compound, symmetry, method, index of refraction along a at a wavelength of 589 nm, refractive index at 589 nm for light polarized along b, "n (E ∥ c, λ = 589 nm)"
Rb2PdPt2S4, Fmmm, r²SCAN+rVV10 shifted to the HSE06 gap, 2.74, 2.91, 2.76